| crystal | symmetry | functional | result |
|---|---|---|---|
| Mg3BN3 | P4/mmm | optB88-vdW | unit cell volume (7 atoms) 76.99 Å³; volume per atom 11.00 Å³ |
| monoclinic GeHf2Si | C2/m | r²SCAN | unit cell volume (8 atoms) 144.5 Å³ |
| tetragonal Br2ClCsSn | P4/mmm | r²SCAN | unit cell volume 190.4 Å³; number of atoms in the cell 5 |
| IrPt4Al5 | P4/mmm | LDA | unit cell volume (Z = 1) 139.4 Å³ |
| trigonal GeMoS4Ti | P3m1 | r2SCAN+rVV10 | unit cell volume 131.5 Å³; number of atoms in the cell 7; volume per atom 18.78 Å³ |
| orthorhombic FeNiPt2 | Cmmm | HSE06 | unit cell volume 110.3 Å³; number of formula units Z 2 |
| trigonal Cd3S2Te | P3m1 | r²SCAN | unit cell volume 170.9 Å³; number of formula units Z 1 |
| tetragonal Cl6CsPb2Rb | P4/mmm | PBEsol | unit cell volume 352.5 Å³; number of formula units Z 1 |
| tetragonal Au2HoSi2 | I4/mmm | MACE-MPA-0 (machine-learned potential) | unit cell volume (Z = 2) 186.1 Å³; volume per atom 18.61 Å³ |
| orthorhombic Si3Ti2V | Amm2 | r²SCAN | unit cell volume (12 atoms) 166.2 Å³ |
| monoclinic GaRh4Y4 | C2/m | r²SCAN | unit cell volume 371.5 Å³; number of atoms in the cell 18 |
| orthorhombic Al3Au5 | Cmmm | r2SCAN+SOC | unit cell volume (Z = 2) 261.0 Å³ |
| Be6PdPtTe8 | Pmm2 | r2SCAN+rVV10 | unit cell volume (16 atoms) 373.6 Å³; volume per atom 23.35 Å³ |
| tetragonal Mn3Pt12Sc | P4/mmm | PBEsol | unit cell volume (16 atoms) 235.7 Å³ |
| ikunolite (Bi4S3) | - | r2SCAN+D4 | unit cell volume (hexagonal axes, Z = 3) 606.3 Å³ |
| rhombohedral GeS2Sc4 | R-3m | r²SCAN | unit cell volume (hexagonal axes) 423.1 Å³; number of atoms in the cell 21 |